DFT results

r2SCAN run on CePrO2Te [I4mm, #107] finished: electron DOS effective mass = 1.3 m₀, effective DOS Nc (T = 300 K) = 3.6e+19 cm⁻³, separation between the lowest conduction band and the next one of the same spin = 0.20 eV, energy separation to the opposite-spin conduction band minimum = 0.36 eV, hole effective mass mp* = 26 m₀, m*_DOS,h = 14 m₀
r2SCAN run on Na2ErYS4 [P2/m, #10] finished: electron DOS effective mass = 1.1 m₀, effective DOS Nc (T = 300 K) = 3e+19 cm⁻³, E_CB2 − E_CB1 = 0.02 eV, hole effective mass mp* = 1.0 m₀, m*_DOS,h = 2.0 m₀, 300 K effective density of valence-band states NV = 7.1e+19 cm⁻³